Computed values

Formula, Symmetry, Method, Electron MFP at 300 K [nm]
Th3TlN, Pm-3m, "phonons alone in PBEsol, at 300 K", 4.8
B2 PdBe, Pm-3m, "phonons alone in r2SCAN, at 300 K", 11.8
LiCu2, R-3m, "phonons alone in PBEsol, at 300 K", 18.0
ScRhPd4H4, Cmmm, "phonons alone in PBEsol, at 300 K", 7.3
Li2PdAu2, R-3m, "phonons alone in r2SCAN, at 300 K", 29.0
VReRhGa, F-43m, "phonons alone in r2SCAN, at 300 K", 13.3
rock-salt scandium monosulfide, Fm-3m, "phonons alone in PBEsol, at 300 K", 3.4
LaRuGe3, I4mm, "phonons alone in PBEsol, at 300 K", 7.8
AuIn2, Fm-3m, "phonons alone in PBEsol, at 300 K", 15.5
SrAg, Cmcm, "phonons alone in PBEsol, at 300 K", 15.3
Li3Cu2P2, R-3m, "phonons alone in PBEsol, at 300 K", 6.8
Li2PdPt, Imm2, "phonons alone in PBEsol, at 300 K", 25.3
Hf2TlC MAX phase, -, "phonons alone in PBEsol, at 300 K", 18.7
Mg2PdAg, Fm-3m, "phonons alone in PBEsol, at 300 K", 22.1
KCu2S2, P-3m1, "phonons alone in PBEsol, at 300 K", 6.3
Li2ZnGa, F-43m, "phonons alone in PBEsol, at 300 K", 15.8
Li4H, R-3m, "phonons alone in r2SCAN, at 300 K", 10.8
ThOs3C, Pm-3m, "phonons alone in PBEsol, at 300 K", 18.1
ThSbAs, P4/nmm, "phonons alone in PBEsol, at 300 K", 14.6
Pt4BeZn2, P4/mmm, "phonons alone in PBEsol, at 300 K", 26.1
LiPd2Cu, P4/mmm, "phonons alone in PBEsol, at 300 K", 22.1
Zr3TaCN3, P4/mmm, "phonons alone in PBEsol, at 300 K", 5.2
Zr2SiAs3, P-4m2, "phonons alone in PBEsol, at 300 K", 9.1
SrCuH3, Pm-3m, "phonons alone in PBEsol, at 300 K", 11.9
KZn4SnAs2, R-3m, "phonons alone in PBEsol, at 300 K", 8.2
Li4ZnGaAl2, P-4m2, "phonons alone in PBEsol, at 300 K", 23.3
SrRu2As2, I4/mmm, "phonons alone in PBEsol, at 300 K", 6.3
ScPtGa5, P4/mmm, "phonons alone in PBEsol, at 300 K", 6.4
L21 YAg2In, -, "phonons alone in PBEsol, at 300 K", 8.1
YbCu2Si2, I4/mmm, "phonons alone in PBEsol, at 300 K", 15.9
ScIrH, Pmma, "phonons alone in PBEsol, at 300 K", 13.2
VSiB, Cmcm, "phonons alone in PBEsol, at 300 K", 19.4